Computed values

| formula | symmetry | case | measured | functional | remark | result |
|---|---|---|---|---|---|---|
| ZrTiSi2O8 | Immm | - | - | DFT (r2SCAN) | - | lowest optical phonon at the zone centre (negative if imaginary) 47.98 cm⁻¹; mean linear thermal expansion coefficient at 300 K 4.878 10⁻⁶/K; mean Grüneisen parameter at 300 K 1.305; heat capacity at constant pressure at 300 K 204.2 J/(mol K); entropy at 298.15 K 159.6 J/(mol K) |
| NbGe | Immm | -0.75% [100] uniaxial strain | - | PBEsol+DMFT | - | electronic heat capacity coefficient γ 1.416 mJ/(mol K²) |
| La2MgAu4Sn | P-3m1 | - | - | DFT (r2SCAN) | - | energy above hull 62 meV/atom; cohesive energy 4.11 eV/atom; states at Fermi level 0.83 per eV per atom; unenhanced Sommerfeld coefficient 15.60 mJ/(mol K²); density 10.55 g/cm³; formation energy with spin-orbit coupling -0.804 eV/atom |
| B2 cesium iodide (CsI) | - | - | linear thermal expansion coefficient = 50 10⁻⁶/K (cubic, single crystal), Grüneisen parameter = 2 (CsCl structure, 298 K, thermal expansion data), heat capacity = 52.6 J/(mol K) (B2, 298.15 K), standard entropy = 123.05 J/(mol K) (298.15 K) | DFT (r2SCAN) | - | mean linear thermal expansion coefficient at 300 K 48.41 10⁻⁶/K; mean Grüneisen parameter at 300 K 2.114; heat capacity at constant pressure at 300 K 54.22 J/(mol K); entropy at 298.15 K 123.50 J/(mol K) |
| Ca2LaZn2Si2 | R-3m | - | - | r2SCAN+rVV10 | - | energy above hull 53 meV/atom; cohesive energy 3.63 eV/atom; states at Fermi level 0.53 per eV per atom; unenhanced Sommerfeld coefficient 8.68 mJ/(mol K²); density 3.79 g/cm³ |
| Ti2Pd2Ag | - | (100) film, about 15 Å thick (on the ordered crystal's own axes), with Ni for the outermost Pd | - | PBEsol+DMFT | - | electronic heat capacity coefficient γ 19.850 mJ/(mol K²) |
| lithium peroxide (Li$_{2}$O$_{2}$) | P-6m2 | - | Li2O2 (hexagonal, P63/mmc): standard entropy = 13.5 cal/(mol K) | r2SCAN, harmonic | - | ratio of the lowest phonon gap's upper edge to its lower (1 if there is no gap) by r2SCAN 1.17; zero-point energy by r2SCAN 74.6 meV per atom; vibrational entropy at 298 K by r2SCAN 61.2 J/(mol K) |
| FeSn with 4 of 12 Fe atoms replaced by Au and 1 of 12 Sn atoms by Zn | - | - | - | DFT (r2SCAN) | it fails the test of stability | volume change on forming from the elements -1.82 %; heat of formation 0.0468 eV/atom; energy above competing phases 0.1354 eV/atom |
| NiCoV$_{2}$ | P4/mmm | - | - | DFT (r2SCAN) | - | energy above hull 66 meV/atom; cohesive energy 4.80 eV/atom; states at Fermi level 0.89 per eV per atom; unenhanced Sommerfeld coefficient 8.40 mJ/(mol K²); density 7.84 g/cm³ |
| Co$_{2}$Rh$_{3}$V$_{3}$ | Immm | at a pressure of 12 GPa | - | PBEsol+DMFT | - | electronic heat capacity coefficient γ 33.512 mJ/(mol K²) |
| Y$_{3}$EuS$_{6}$ | P2$_{1}$/m | - | - | DFT (r2SCAN) | - | energy above hull 34 meV/atom; cohesive energy 5.52 eV/atom; states at Fermi level 0.54 per eV per atom; unenhanced Sommerfeld coefficient 12.6 mJ/(mol K²); density 4.27 g/cm³ |
| Ti5Ga | Cmmm | - | - | PBEsol+DMFT | - | electronic heat capacity coefficient γ 24.222 mJ/(mol K²) |
| Sn$_{2}$Ga$_{2}$In$_{7}$ | C2/m | - | - | DFT (r2SCAN) | - | cohesive energy 2.56 eV/atom; states at Fermi level 0.41 per eV per atom; unenhanced Sommerfeld coefficient 10.6 mJ/(mol K²); density 7.00 g/cm³; formation energy with spin-orbit coupling 0.080 eV/atom |
| Ag$_{5}$LaSe$_{4}$ | Immm | - | - | DFT (r2SCAN) | - | energy above hull 52 meV/atom; cohesive energy 3.48 eV/atom; states at Fermi level 0.003 per eV per atom; unenhanced Sommerfeld coefficient 0.07 mJ/(mol K²); density 6.76 g/cm³ |
| RuMn$_{4}$Zr$_{5}$ | P4/mmm | - | - | PBEsol+DMFT | - | electronic heat capacity coefficient γ 39.68 mJ/(mol K²) |
| Ni$_{9}$Mg$_{2}$La | R-3m | - | - | r2SCAN+DMFT at 600 K with a fixed double counting | - | magnetic ions' share of the states at the poorer edge of the gap by DMFT, taken as 0 if there is no gap or a wide band sets it 0.00 %; electronic heat capacity coefficient by DMFT 55.4 mJ/(mol K²) |